## Sr3ZnIrO6 (space group C2/c)
r²SCAN results
formation energy: -2.3 eV per atom